Computed values

We ran DFT-LDA on pyrite PtP2 and found that its unit cell volume is 182.1 Å³ and its number of atoms in the cell is 12. When Sc8N7 in #212 is calculated with DFT (r2SCAN), the unit cell volume is 734.4 Å³ and the number of formula units Z is 4. When Mn2WB2 in #65 is calculated with DFT (r2SCAN), the unit cell volume is 195.6 Å³ and the number of formula units Z is 4. When W4STe7 in #156 is calculated with rVV10, the unit cell volume (12 atoms) is 305.7 Å³ and the volume per atom is 25.48 Å³. We ran DFT (PBEsol) on GaInN2 in #166 and found that its unit cell volume (hexagonal axes) is 131.3 Å³ and its number of formula units Z is 3. We ran DFT (r2SCAN) on Na2Pb2Se3 in C2/m and found that its unit cell volume is 456.9 Å³, its number of formula units Z is 2 and its volume per atom is 32.64 Å³. When Ti2BaSrO6 in #123 is calculated with rigid-ion Morse (force field), the unit cell volume is 124.5 Å³ and the number of formula units Z is 1. We ran N12 on AlScGa in P63/mmc and found that its unit cell volume (6 atoms) is 106.1 Å³. We ran PBE0 on MoNbAgO6 in #113 and found that its unit cell volume is 230.2 Å³, its number of atoms in the cell is 18 and its volume per atom is 12.79 Å³. When fluorite-type Al2Cu is calculated with SevenNet-0 (machine-learned potential), the unit cell volume is 191.9 Å³ and the number of formula units Z is 4. When GaCl3 in #12 is calculated with PET-OMat (a learned potential that was trained on PBE), at its own relaxed structure and not DFT's, the unit cell volume (Z = 4) is 577.0 Å³ and the volume per atom is 36.06 Å³. When CoNi4Si10 in C2/m is calculated with PET-OMat-S (machine-learned potential), the unit cell volume is 394.3 Å³ and the number of atoms in the cell is 30. We ran DFT (r2SCAN) on MgB2C2 in #58 and found that its unit cell volume is 92.00 Å³ and its number of atoms in the cell is 10. We ran DFT (PBEsol) on Tl3CdSr4 in #139 and found that its unit cell volume is 515.2 Å³ and its number of atoms in the cell is 16. When Mo2Hf in #227 is calculated with revPBE, the unit cell volume (Z = 8) is 439.9 Å³ and the volume per atom is 18.33 Å³. We ran HSEsol on SrH in #164 and found that its unit cell volume is 101.2 Å³, its number of formula units Z is 2 and its volume per atom is 25.29 Å³. We ran DFT (r2SCAN) on Y3GeN3O2 in #42 and found that its unit cell volume is 906.7 Å³, its number of atoms in the cell is 72 and its volume per atom is 12.59 Å³. When Pb2PdMoO6 in P21/m is calculated with r2SCAN+rVV10, the unit cell volume (20 atoms) is 320.2 Å³. We ran DFT (PBEsol) on B3AlN2As2 in #156 and found that its unit cell volume is 88.66 Å³ and its number of atoms in the cell is 8. When GeSi4C5 in #160 is calculated with GFN1-xTB (tight binding), the unit cell volume (hexagonal axes) is 366.2 Å³, the number of atoms in the cell is 30 and the volume per atom is 12.21 Å³. We ran MACE-MPA-0 (machine-learned potential) on NbSiC2 in R3m and found that its unit cell volume (hexagonal axes) is 152.9 Å³ and its number of formula units Z is 3. When RhO2 in #136 is calculated with DFT (PBE), the unit cell volume (6 atoms) is 63.76 Å³. We ran DFT (r2SCAN) on ZrHfSi2O8 in #82 and found that its unit cell volume is 234.8 Å³ and its number of formula units Z is 2. When In2AlBZrO6 in R3m is calculated with DFT (PBEsol) (remark: doubtful: it relaxed to a cell whose proportions differ from the given one's by over 8%), the unit cell volume (hexagonal axes, 33 atoms) is 432.0 Å³.